[r²SCAN+rVV10] Sr3Li11 (Immm, no. 71): bulk modulus = 13 GPa